Calculated properties

PBEsol predicts that Ag4Cd2SiGeS8 (Pm) ((001) in-plane biaxial strain of +1%) has a direction-averaged hole mass mh (harmonic mean) of 0.426 m0, an energy relative to the unstrained structure of 1.032 meV/atom and a half-trace of the in-plane stress tensor (compression negative) of 0.798 GPa.